Computed values

cubic Zr<sub>3</sub>V<sub>3</sub>C [No. 227] was studied in r2SCAN (remark: without LO-TO splitting), where its ω<sub>max</sub>(Γ) equals 560 cm-1.
Within r2SCAN, orthorhombic La<sub>2</sub>PtSn<sub>3</sub> [No. 44] (remark: without LO-TO splitting) is found to have an ω<sub>max</sub>(Γ) of 215 cm-1.
orthorhombic B<sub>2</sub>NP [No. 31] was studied in PET-OMAD-S (machine-learned potential) (remark: without LO-TO splitting), where its ω<sub>max</sub>(Γ) equals 995 cm-1.
orthorhombic CuPb<sub>2</sub>P<sub>3</sub> [No. 44] was studied in r2SCAN (remark: without LO-TO splitting), where its ω<sub>max</sub>(Γ) equals 304 cm-1.